Calculated properties

zinc-blende ZnSe (space group F-43m, #216) was studied in Stillinger-Weber (force field), where its conventional cell volume (Z = 4) equals 182.2 Å³. Within r2SCAN+D4+SOC, tetragonal AgZn2InO4 (space group I-42m, #121) is found to have a conventional cell volume (Z = 2) of 218.1 Å³. Within r²SCAN, monoclinic NiPtGe2 (space group P21/m, #11) is found to have a conventional cell volume of 119.2 Å³, a number of formula units Z of 2 and a volume per atom of 14.90 Å³. monoclinic Li4SiGeS6 (space group Cm, #8) was studied in HSE06, where its conventional cell volume equals 471.4 Å³ and its number of formula units Z equals 2. Ba2Si3Ge (space group Imm2) was studied in PBEsol, where its conventional cell volume (12 atoms) equals 304.9 Å³. NiPtAgCuGa4 (space group Pmm2) was studied in SevenNet-l3i5 (machine-learned potential), where its conventional cell volume (Z = 1) equals 124.3 Å³. Sr3Hf2ZrO9 (space group P4/mmm) was studied in PBEsol, where its conventional cell volume equals 208.3 Å³ and its number of formula units Z equals 1. Within LDA, trigonal ZrMo2O8 (space group P-3m1, #164) is found to have a conventional cell volume of 166.2 Å³ and a number of atoms in the cell of 11. Within PBEsol, monoclinic In2GaAlNP3 (space group Cm, #8) is found to have a conventional cell volume of 323.1 Å³ and a number of formula units Z of 2. monoclinic Mo3Co3SnGeSi2 (space group Pm, #6) was studied in PET-OMat-S (machine-learned potential), where its conventional cell volume (Z = 1) equals 147.7 Å³. Within r²SCAN, In4GaTe5 (space group Immm) is found to have a conventional cell volume of 586.7 Å³ and a number of formula units Z of 2. hexagonal Pd2Ge (space group P63/mmc, #194) was studied in PBEsol, where its conventional cell volume equals 89.46 Å³ and its number of formula units Z equals 2.